compound & space group & functional & volume of the unit cell (22 atoms) [Å³] \\
\hline
monoclinic YScSi2O7 & C2, no. 5 & MS2 & 268.5 \\